First-principles data

Q: What does r2SCAN meta-GGA give for YZr₅ in Cm?
A: The orbital-resolved DOS at EF for Y 4d (eV⁻¹ per Y atom) is 0.45 and the orbital-resolved DOS at EF for Zr 4d (eV⁻¹ per Zr atom) is 0.62.

Q: What does r2SCAN with spin–orbit coupling give for Co₅Ni in P6̄2m?
A: The magnetization due to electron spin is 1.74 T.

Task: estimate the r2SCAN with HSE06 band edges result for a S-on-O substitution (SO) in TiO₂(B) (Wyck. 4i, x/a = 0.13, y/b = 0, z/c = 0.5) (remark: further charges may be stable).
Answer: zero-phonon line for hole capture in charge state 0 2.37 eV, reorganization energy for hole capture by the q = 0 defect 1.22 eV, mean phonon energy ħω for hole capture at q = 0 49 meV, Huang–Rhys factor S (lower bound, hole capture, q = 0) 24.6, classical barrier for nonradiative hole capture in charge state 0 0.27 eV and free-to-bound emission peak (radiative hole capture, initial q = 0) 1.16 eV

Task: estimate the r2SCAN meta-GGA result for LaYPd5Ga2 in P4/mmm.
Answer: interband contribution to ε2 at 3 eV 9.5 and interband contribution to ε2 at 5 eV 7.0

Q: What does r2SCAN meta-GGA give for the (001) surface of Be2PbSiP4 in I-4?
A: The surface energy is 0.84 J/m².

Task: estimate the r2SCAN+U result for NiVO4 in C2/m.
Answer: magnetic moment per atom 0.00 μB/atom

Q: What does r2SCAN+D3(BJ) give for VOBr in Pmmn?
A: The largest normal-mode wavenumber at the simulation cell's Brillouin-zone center is 642.7 cm⁻¹.

Q: What does r2SCAN meta-GGA give for In₃GaP₃Sb in R3m (+3% strain applied along the [11̄00] axis)?
A: The calculated direct gap Eg,dir is 0.226 eV.

Task: estimate the r2SCAN meta-GGA result for Rb2Li2CeO4 in C2/m.
Answer: nearest-neighbour bond length d(Li–O) 1.96 angstrom, nearest-neighbour bond length d(Ce–O) 2.24 angstrom and nearest-neighbour bond length d(Rb–O) 2.95 angstrom

Task: estimate the r2SCAN+rVV10 result for amorphous Ti₀.₂₉Te₀.₇₁O₂ (remark: a learned potential made the glass; this method failed its lab check; its conductivities tend to be low).
Answer: AF thermal conductivity at 600 K 0.720 W m⁻¹ K⁻¹

Task: estimate the r2SCAN+rVV10 result for I-Cu₂WS₄.
Answer: minimum optical phonon frequency ω_min at the Γ point (imaginary modes negative) 97.52 cm⁻¹

Q: What does r2SCAN+rVV10 give for La6Bi2Te3Se in C2/m?
A: The single-crystal elastic constant C46 is -11.4 GPa.